Simulation summary

- Hf₇Sr₂O₁₆ in R3̄, temp. 300 K: r²SCAN cubic-to-harmonic force ratio in percent at classical thermal displacements 13, percentage share of four-phonon interactions in the scattering of heat-conducting phonons 4, percentage contribution of tunneling to thermal conductivity 11
- Ba₂Si₅N₈ in Pmn2₁, carbon substitutional on nitrogen (C_{N}), Wyckoff position 2a (0, 0.58, 0.1): r2SCAN with HSE06 band edges (remark: further charges may be stable) FWHM at 300 K of the luminescence from electron capture by a centre of charge 0 0.65 eV
- Sn7S2Se2Te3 in R-3m, +1.2% biaxial strain in the (0001) plane: SG4 strain energy Es 1.695 meV per atom, mean biaxial stress (tension positive) 0.858 GPa
- LiSr4B3N6 in Im-3m, (100) surface, ending in half a plane of Sr over N, from the bulk band edges: HSE (remark: The ionisation energy lies outside the usual range, so it may be wrong) CBM depth below vacuum -1.20 eV
- alpha-NaFeO2-type HfSrN₂: r2SCAN+rVV10 bulk modulus 172 GPa
- ZrFeSi0.25P0.75 in Pnma, random alloy: r²SCAN volume 14.8 Å^3/atom
- AgV₃ in Cmmm: HSE bulk modulus 167 GPa
- PbGe₂Si₅ in P3m1: PET-OMat-S (machine-learned potential) second-order elastic constant C44 23.43 GPa, Poisson's ratio (Voigt–Reuss–Hill average) 0.310, speed of sound (longitudinal, polycrystalline) 4.779 km/s, speed of sound (shear waves, polycrystal) 2.509 km/s, Debye characteristic temperature from elastic data 292.1 K